Ir3 Os3 Re1 (space group Pbcm) by r2SCAN -> formation energy -0.10 eV/atom
Cd3 Hg1 Te6 Zn2 (space group Cm), +1% biaxial strain in the (100) plane by PBEsol -> lowest optical phonon at the zone centre (negative if imaginary) 25.09 cm⁻¹
Al1 Ba3 Pd3 Si2 Zn3 (space group Cm) by HSE06 -> volume 24.3 Å³/atom
Ag2AlBSe4 (space group I-4) by r2SCAN -> gap slope with pressure 64.9 meV/GPa, calculated gap slope with log volume -4.42 eV, calculated least direct gap slope with log volume -3.95 eV, hydrostatic bulk modulus 68.1 GPa
LaHfO₂N oxynitride perovskite by r2SCAN -> electronic permittivity 6.02, lowest optical vibration 71 cm⁻¹, highest vibration at Γ, with the longitudinal shift 788 cm⁻¹
LiLa(CO3)2 (space group C2/c) by r2SCAN -> rms displacement at 298 K (C, a) 0.081 Å, rms displacement at 298 K (C, b) 0.088 Å, rms displacement at 298 K (C, c) 0.087 Å, rms displacement at 298 K (O, a) 0.107 Å, rms displacement at 298 K (O, b) 0.108 Å, rms displacement at 298 K (O, c) 0.116 Å
Ca2 In1 N1 Sn1 (space group P4/mmm) by r2SCAN -> elastic constant (C11) 132 GPa, elastic constant (C12) 19.3 GPa, elastic constant (C13) 45.7 GPa, elastic constant (C33) 97.4 GPa, elastic constant (C44) 53.9 GPa, elastic constant (C66) 40.6 GPa
Ag1 Mn1 Sr1 Te3 (space group P2₁/m) by r2SCAN+rVV10 -> magnetisation 0.28 T, spin polarisation at Fermi level 92 %
Br3 Cs4 Si1 (space group I4̄3m) by HSE06 -> calculated least direct gap 2.16 eV
Fe1 Mn5 (space group Cmmm) by SevenNet-0 (machine-learned potential) -> formation energy -0.02 eV/atom
Ag2 La1 Sb2 (space group Cmcm) by r2SCAN+rVV10 -> states at the Fermi level per eV per atom of its element (La 5d) 0.37, states at the Fermi level per eV per atom of its element (La 4f) 0.073, states at the Fermi level per eV per atom of its element (Ag 4d) 0.038, states at the Fermi level per eV per atom of its element (Sb 5s) 0.028, states at the Fermi level per eV per atom of its element (Sb 5p) 0.31
C2 S1 Sn1 Y4 (space group P6̄m2) by r2SCAN -> field gradient Vzz (Sn) -40.7 ×10²¹ V/m², field gradient's asymmetry (Sn) 0.00, field gradient Vzz (C) 0.44 ×10²¹ V/m², field gradient's asymmetry (C) 0.00, field gradient Vzz (S) 1.83 ×10²¹ V/m², field gradient's asymmetry (S) 0.00